DFT results

compound  space group  observed  method  result
CoSi  Pnma, No. 62  CoSi (P213): Sommerfeld coefficient = 1.3 mJ/(mol K²)  PBEsol+DMFT at 600 K with a fixed double counting, paramagnetic  paramagnet's gap by DMFT 0.0 eV; mass enhancement by DMFT 1.50; electronic heat capacity coefficient γ by DMFT, per formula unit 5.3 mJ/(mol K²); largest instantaneous local moment along one axis by DMFT 1.34 μB; paramagnet's largest lasting local moment along one axis by DMFT 0.20 μB
Mn₂Co₂Ir₂GaSi  P4̄m2, No. 115  -  r2SCAN meta-GGA  energy above hull 1 meV/atom; cohesive energy 5.20 eV/atom; states at Fermi level 0.32 per eV per atom; unenhanced Sommerfeld coefficient 6.08 mJ/(mol K²); density 11.71 g/cm³; formation energy with spin-orbit coupling -0.488 eV/atom
YRhCu₂  I4/mmm, No. 139  -  r2SCAN meta-GGA  energy above hull 112 meV/atom; cohesive energy 4.68 eV/atom; states at Fermi level 0.25 per eV per atom; unenhanced Sommerfeld coefficient 2.32 mJ/(mol K²); density 8.49 g/cm³
RbCuMnS₃  P2₁/m, No. 11  -  r2SCAN meta-GGA  energy above hull 27 meV/atom; cohesive energy 3.66 eV/atom; states at Fermi level 0.31 per eV per atom; unenhanced Sommerfeld coefficient 4.32 mJ/(mol K²); density 3.88 g/cm³